Calculated properties

Crystal	Space group	Theory	Remark	Energy barrier for dissociating gaseous H2O on the surface from a machine learning force field (MLFF), with structures optimised by the same model [eV]
Sn3Ti2O10(010) slab	Cmm2	PET-MAD, on structures that it relaxed and DFT didn't	on (010), with the saddle 0.95 eV below the gas	0.00